Simulation summary

Bi1 F6 Li1(001) surface [P1̄] / HSE06, as a correction to r2SCAN+rVV10 / surface ionisation potential at the HSE06 level: 12.23 eV / E_vac − E_CBM (HSE06, most stable face): 8.14 eV
Na1 O4 Sc1 Ti1(010) surface [Pmc2₁] / HSE06, as a correction to r2SCAN+rVV10 (remark: the crystal distorts in a learned potential) / surface ionisation potential at the HSE06 level: 7.75 eV / E_vac − E_C (HSE06): 3.48 eV
Cd1 In1 Sb1 Te1(011̄8) surface [R3m] / HSE06, as a correction to r2SCAN+rVV10 / surface ionisation potential at the HSE06 level: 5.13 eV / E_vac − E_CBM (HSE06, most stable face): 4.13 eV
ordered Ge₀.₀₅Si₀.₉₅C(010) surface [Pm] / HSE06, as a correction to r2SCAN+rVV10 / surface ionisation potential at the HSE06 level: 6.14 eV / E_vac − E_C (HSE06): 3.04 eV
ordered Sb₂Te₁.₅Se₁.₅(100) surface [Cm] / HSE06, as a correction to r2SCAN+rVV10 (remark: from the mean of two unlike faces) / surface ionisation potential at the HSE06 level: 4.68 eV / E_vac − E_C (HSE06): 4.47 eV
Li₂CO₃·H₂O(101) surface [P2₁/c] / HSE06, as a correction to r2SCAN+rVV10 (remark: about 1.0 eV less on a face of like energy) / surface ionisation potential at the HSE06 level: 7.74 eV / E_vac − E_CBM (HSE06, most stable face): 0.28 eV